In$_{2}$Ba$_{3}$Ge$_{2}$ in C2/m by DFT-r2SCAN => volume of the unit cell 477.8 Å³, number of formula units Z 2, volume per atom 34.13 Å³
GeS in P21/m by r2SCAN+rVV10 => unit cell volume (4 atoms) 83.01 Å³